## ZnSn2O5 [Cmcm], Al on Zn's site
HSE06 results
(1+/0) CTL above the VBM: 2.72 eV
(1+/0) CTL below the CBM: 0.02 eV

## 3R delafossite CuYO2, H interstitial defect
r2SCAN with HSE06 band edges results
(1+/0) CTL above the VBM: 1.38 eV
(1+/0) CTL below the CBM: 2.53 eV
(0/1-) CTL above the VBM: 2.29 eV
(0/1-) CTL below the CBM: 1.63 eV

## CaCN2 [R-3m, no. 166], Ca self-interstitial
HSE06 results
remark: further charges may be stable
(2+/1+) CTL above the VBM: 2.66 eV
(2+/1+) CTL below the CBM: 2.16 eV
(1+/0) CTL above the VBM: 3.20 eV
(1+/0) CTL below the CBM: 1.62 eV

## C21H14BrClN2 [P-1, no. 2], Se at the Cl position
r2SCAN+rVV10 with HSE06 band edges results
(1+/0) CTL above the VBM: 0.06 eV
(1+/0) CTL below the CBM: 3.96 eV
(0/1-) CTL above the VBM: 2.27 eV
(0/1-) CTL below the CBM: 1.75 eV

## Mg3BN3 [P4/mmm], O on N's site, site 1c at 0.5 0.5 0
HSE06 results
(1+/0) CTL above the VBM: 1.24 eV
(1+/0) CTL below the CBM: 0.02 eV

## Bi2Si3O9 [P63/m], As on Si's site
HSE06 results
(1+/1-) CTL above the VBM: 3.19 eV
(1+/1-) CTL below the CBM: 1.89 eV

## Ag2Al2Se3S [C2], interstitial H
HSE06 results
(1+/1-) CTL above the VBM: 1.61 eV
(1+/1-) CTL below the CBM: 0.89 eV

## HfSiO4 [I41/amd], N on O's site next to Ti on Hf's site
HSE06 results
(0/1-) CTL above the VBM: 2.22 eV
(0/1-) CTL below the CBM: 5.02 eV
(1-/2-) CTL above the VBM: 4.85 eV
(1-/2-) CTL below the CBM: 2.39 eV
(2-/3-) CTL above the VBM: 7.08 eV
(2-/3-) CTL below the CBM: 0.16 eV

## SnZn2Se4 [I-4, no. 82], F at the Se position
r2SCAN+rVV10 with HSE06 band edges results
(1+/0) CTL above the VBM: 0.94 eV
(1+/0) CTL below the CBM: 0.83 eV
(0/1-) CTL above the VBM: 0.97 eV
(0/1-) CTL below the CBM: 0.80 eV

## Cd3MgO4 [P-43m, no. 215], Cd self-interstitial
HSE06 results
remark: further charges may be stable
(2+/1+) CTL above the VBM: 1.71 eV
(2+/1+) CTL below the CBM: 0.12 eV
(1+/0) CTL above the VBM: 1.80 eV
(1+/0) CTL below the CBM: 0.03 eV

## fluorite CaF2, complex formed by La at the Ca position and Na at the Ca position
PBE0 results
(1+/0) CTL above the VBM: 1.21 eV
(0/1-) CTL above the VBM: 9.50 eV

## dolomite-type BaTi(BO3)2 [R-3], Nb on Ti's site
r2SCAN with HSE06 band edges results
remark: further charges may be stable; The perfect crystal gains by a distortion that a defect or a carrier set off in another calculation, so it is probably unstable at 0 K, and these numbers are for the undistorted form
(1+/0) CTL above the VBM: 3.26 eV

## K3OI [Pm-3m], Cl on O's site
r2SCAN+rVV10 with HSE06 band edges results
remark: further charges may be stable
(1+/0) CTL above the VBM: 2.30 eV
(1+/0) CTL below the CBM: 0.08 eV

## Ba5Si2N6 [P212121], N vacancy, site 4a at 0.16 0.74 0.71
r2SCAN with HSE06 band edges results
remark: further charges may be stable
(3+/2+) CTL above the VBM: 0.89 eV
(3+/2+) CTL below the CBM: 1.58 eV
(2+/1+) CTL above the VBM: 1.21 eV
(2+/1+) CTL below the CBM: 1.26 eV

## UCaBa2O6 [C2/m, no. 12], vacancy on the O sublattice, on the 8j site with fractional coordinates 0.04, 0.26, 0.31
r2SCAN with HSE06 band edges results
remark: further charges may be stable
(2+/1+) CTL above the VBM: 2.35 eV
(2+/1+) CTL below the CBM: 1.76 eV

## Sc3GaTe6 [Cmc21], N on Te's site, site 8b at 0.16 0.04 0.3
r2SCAN+rVV10 with HSE06 band edges results
(1+/1-) CTL above the VBM: 0.29 eV
(1+/1-) CTL below the CBM: 0.76 eV

## HgZn3Se4 [Pmn21], Al on Zn's site, site 2a at 0 0.83 0.49
HSE06 results
(1+/0) CTL above the VBM: 1.68 eV
(1+/0) CTL below the CBM: 0.01 eV

## WY6O12 [R-3, no. 148], Mg at the Y position
HSE06 results
(1+/1-) CTL above the VBM: 1.25 eV
(1+/1-) CTL below the CBM: 3.29 eV

## ZnYAsO [P4/nmm, no. 129], C at the As position
r2SCAN with HSE06 band edges results
(0/1-) CTL above the VBM: 0.01 eV
(0/1-) CTL below the CBM: 1.79 eV

## chalcopyrite CdGeAs2, Sb at the Ge position
DD-RSH-CAM results
(1+/0) CTL above the VBM: 0.59 eV
(1+/0) CTL below the CBM: 0.00 eV

## amorphous TeO2, Ta on Te's site, mean over sites
HSE06 results
remark: this method failed its lab check; a learned potential made the glass; the carrier often lies away from the defect
(1+/0) CTL above the VBM: 2.70 eV
(1+/0) CTL below the CBM: 1.23 eV
(0/1-) CTL above the VBM: 2.26 eV
(0/1-) CTL below the CBM: 1.66 eV
(1+/1-) CTL above the VBM: 2.48 eV
(1+/1-) CTL below the CBM: 1.44 eV

## Al6NaRb2F21 [C2, no. 5], Mg at the Na position
DD-RSH-CAM results
remark: further charges may be stable; By its imaginary polar vibration the perfect crystal would distort at 0 K, and these numbers are for the undistorted form
(1+/1-) CTL above the VBM: 13.52 eV
(1+/1-) CTL below the CBM: 1.06 eV

## Al2GaCu3Se6 [C2, no. 5], Si at the Al position, Wyck. 2a, frac. coords. 0 0.5 0
r2SCAN with HSE06 band edges results
remark: further charges may be stable
(1+/1-) CTL above the VBM: 1.74 eV
(1+/1-) CTL below the CBM: 0.17 eV

## SnGa4O7 [Pmn21, no. 31], Sb at the Sn position
HSE06 results
remark: further charges may be stable
(1+/0) CTL above the VBM: 3.17 eV
(1+/0) CTL below the CBM: 0.73 eV
(0/1-) CTL above the VBM: 3.28 eV
(0/1-) CTL below the CBM: 0.62 eV

## CaCuP [P63/mmc], S on P's site
HSE06 results
remark: further charges may be stable
(1+/0) CTL above the VBM: 0.38 eV
(1+/0) CTL below the CBM: 0.04 eV

## In3Sc2YSe6 [C2/m, no. 12], F at the Se position, 4i position, fractional coordinates 0.28, 0, 0.8
r2SCAN+rVV10 with HSE06 band edges results
(1+/0) CTL above the VBM: 0.71 eV
(1+/0) CTL below the CBM: 0.02 eV

## MgAgYF6 [P42nm, no. 102], Zr at the Y position
r2SCAN with HSE06 band edges results
(1+/0) CTL above the VBM: 3.92 eV
(1+/0) CTL below the CBM: 1.01 eV
(0/1-) CTL above the VBM: 4.40 eV
(0/1-) CTL below the CBM: 0.53 eV

## AgKO [I4/mmm, no. 139], vacancy on the K sublattice
r2SCAN with HSE06 band edges results
remark: further charges may be stable
(0/1-) CTL above the VBM: 0.84 eV
(0/1-) CTL below the CBM: 2.10 eV

## AlCuTeS [Cc, no. 9], vacancy on the Cu sublattice
r2SCAN with HSE06 band edges results
(0/1-) CTL above the VBM: 0.07 eV
(0/1-) CTL below the CBM: 2.41 eV

## Ga6Sr5O14 [P21/c, no. 14], Co at the Ga position, Wyckoff position 4e at (0.1, 0.73, 0.74)
HSE06 results
(1+/0) CTL above the VBM: 1.05 eV
(1+/0) CTL below the CBM: 3.71 eV
(0/1-) CTL above the VBM: 2.87 eV
(0/1-) CTL below the CBM: 1.90 eV

## ZnCu2SiTe2S2 [C2, no. 5], vacancy on the Zn sublattice
r2SCAN with HSE06 band edges results
(0/1-) CTL above the VBM: 0.06 eV
(0/1-) CTL below the CBM: 1.72 eV
(1-/2-) CTL above the VBM: 0.37 eV
(1-/2-) CTL below the CBM: 1.41 eV

## 2H-MoSe2, vacancy on the Se sublattice
r2SCAN+rVV10 with HSE06 band edges results
(0/1-) CTL above the VBM: 0.94 eV
(0/1-) CTL below the CBM: 0.45 eV